[r²SCAN shifted to the HSE06 gap] Sr11Ru4O24 (I41/a): theoretical energy difference ΔE (absorption onset minus band gap) = 0.07 eV, direct absorption edge (α = 10 μm⁻¹) = 1.40 eV, direct contribution to the absorption coefficient at 589 nm = 4.8 per μm, ideal solar conversion efficiency of a 0.5 micron thick PV cell without phonon-assisted absorption = 30.5 %
[DFT-r2SCAN] trigonal P2VW (P-3m1, trigonal): average volume of vanadium atoms by Bader partitioning = 9.3 Å³, average volume of tungsten atoms by Bader partitioning = 13.6 Å³, average volume of phosphorus atoms by Bader partitioning = 16.1 Å³
[r²SCAN+rVV10] rhombohedral As3Sb (R3m, rhombohedral): theoretical electronic band gap Eg with SOC included = 0.00 eV
[DFT-r2SCAN] SrCaMg (P4/nmm): first-neighbor distance r(Ca–Mg) = 3.47 Å, first-neighbor distance r(Sr–Mg) = 3.69 Å
[SCAN] CaCuGeH (P4/nmm) (remark: doubtful: it includes the strain energy of another functional's geometry): ΔEf = -0.46 eV atom⁻¹
[DFT-r2SCAN] trigonal F9K3Mg2Zn (P-3m1, trigonal): conduction-band effective mass = 0.57 m₀
[r²SCAN+rVV10] cubic CdSe(110) on trigonal SiO2(10-10), lattice match 3: closest atomic contact across the interface = 2.10 Å, interfacial dipole shift = -2.37 eV
[DFT-r2SCAN] cubic I3Li6N(111) (Fm-3m, cubic): surface energy γ = 0.13 J m⁻²
[r²SCAN+rVV10] Ga2Te5 (C2/m): conduction-band effective mass = 0.42 m₀
[r²SCAN with HSE06 band edges] CaCN2 (R-3m), interstitial H: E(+1/-1) - E_VBM = 2.64 eV, E_CBM - E(+1/-1) = 2.18 eV
[r²SCAN+rVV10] triclinic C11H16N4O2S (P-1, triclinic): average volume of carbon atoms by Bader partitioning = 9.3 Å³, average volume of hydrogen atoms by Bader partitioning = 5.4 Å³, average volume of oxygen atoms by Bader partitioning = 16.6 Å³, average volume of nitrogen atoms by Bader partitioning = 13.8 Å³, average volume of sulfur atoms by Bader partitioning = 24.8 Å³
[DFT-r2SCAN] monoclinic Al2Ga4N5P (Cm, monoclinic), 6 GPa: lattice constant a = 12.01 Å, lattice parameter b = 3.236 Å, c = 7.688 Å, D_calc = 4.997 g cm⁻³, average nearest-neighbor distance ⟨dNN⟩ = 1.941 Å, shortest bond length from P to its first coordination sphere = 2.181 Å
[DFT-r2SCAN] CaInAlS4 (Cmcm), (010) surface, ending in 2 S over InAl: surface relaxation Δz of the outer S atoms (relative to the slab center, outward positive) = 0.03 Å
[r²SCAN+rVV10] monoclinic C6H8CdI2N4 (C2/c, monoclinic): C11 = 27.2 GPa, C12 = 5.4 GPa, C13 = 11.6 GPa, C22 = 22.2 GPa, C23 = 11.0 GPa, C33 = 17.0 GPa
[HSE12] tetragonal BaNi2P2 (I4/mmm, tetragonal), (001) biaxial strain, ε = +3.6%: lowest zone-centre optic mode frequency (negative when imaginary) = -76.67 1/cm
[r²SCAN with spin–orbit coupling] BaAg2SnSeS3 (P1) (remark: The undoped crystal's own electrons and holes change the coefficient by 10 μV/K or more up to 10¹⁸ per cm³ at 900 K, and the second set's often at heavier doping and lower temperature too. Those values hang on the gap, and on giving electrons and holes the same relaxation time. r2SCAN usually makes a gap too narrow. HSE06 gives these bands a gap of 1.21 eV): intrinsic Seebeck coefficient along the direction of highest electrical conductivity at 600 K = -173 uV/K, intrinsic Seebeck coefficient along the direction of highest electrical conductivity at 900 K = -103 uV/K, Seebeck coefficient S of the undoped material at 600 K along the axis of second-highest conductivity = 3 uV/K, Seebeck coefficient S of the undoped material at 900 K along the axis of second-highest conductivity = 42 uV/K, intrinsic S at T = 600 K along the principal axis with the smallest σ = -164 uV/K, intrinsic S at T = 900 K along the principal axis with the smallest σ = -104 uV/K
[r²SCAN with spin–orbit coupling] tetragonal AgAlSe4Sn (I-4, tetragonal): S (undoped, τ ∝ 1/DOS, 900 K) = -814 uV/K
[r²SCAN+rVV10] tetragonal B4Co4La7LiNaZn4 (I4mm, tetragonal): theoretical energy gap = 0.00 eV
[r²SCAN+rVV10] C5H6N3Br (P-1): C24 = -2.7 GPa, C25 = 1.3 GPa, C26 = -6.5 GPa, C34 = -4.2 GPa, C35 = -5.1 GPa, C36 = 1.5 GPa
[r²SCAN+U+rVV10] Cs3Tl3CrBr8 (C2/m): effective density of states at the valence band edge at room temperature = 4.1e+20 cm^-3, VB1–VB2 splitting in the spin channel of the VBM = 0.64 eV, energy distance to the opposite-spin VBM = 0.87 eV
[DFT-r2SCAN] orthorhombic GeMnSc (Pnma, orthorhombic): 4p-projected electron count per Ge site in the occupied bands = 3.6, occupied Ge 4p band center relative to the Fermi level = -2.97 eV
[DFT (LDA)] rhombohedral lithium zirconium chloride (R-3, rhombohedral): directional harmonic mean hole mass ⟨1/mh*⟩⁻¹ = 1.078 m₀
[DFT-r2SCAN] rhombohedral AgGa2Sr (R-3m, rhombohedral): resistivity × MFP, worst axis = 38.8 ×10⁻¹⁶ Ω m²
[DFT-r2SCAN] Fe3Ni4Al (I4/mmm): CIE 1976 lightness = 82, a* value = -1, CIELAB b* = -1, chroma (C*ab) = 1
[r²SCAN with HSE06 band edges] wurtzite-derived Mg2N3P, S_N, 8b site (0.14, 0.2, 0.55): PL FWHM (300 K, hole capture, initial charge -1) = 0.77 eV
[HISS] orthorhombic MgSb2Sr2(100) (Cmc21, orthorhombic), 4.7 Å thick film: CBM depth below vacuum = 2.97 eV
[DFT-PBEsol] SrSnSb2O8 (C2/m): conduction-band effective mass = 0.34 m₀
[DFT-r2SCAN] pyrochlore samarium stannate(331) (remark: may be polar): surface energy γ = 1.58 J m⁻²
[DFT-r2SCAN] monoclinic ClO4STlZn (P21/c, monoclinic): C11 = 38.5 GPa, C12 = 16.9 GPa, C13 = 12.8 GPa, C22 = 38.0 GPa, C23 = 11.7 GPa, C33 = 33.0 GPa
[r²SCAN+U] Cu3O4 (Pm-3n): ΔEf = -0.44 eV atom⁻¹
[r²SCAN+SOC] orthorhombic ordered PbSnS0.5Se1.5 (Pmm2, orthorhombic), +1.5% strain along [010], no Poisson relaxation: theoretical energy gap = 0.00 eV
[r²SCAN+U and HSE06] perovskite cerium scandate: strongest IR peak position = 47 1/cm, highest infrared intensity among the vibrational modes = 744 km/mol, summed IR intensity ΣI_IR = 5889 km/mol, wavenumber of the highest-lying longitudinal polar phonon = 671 1/cm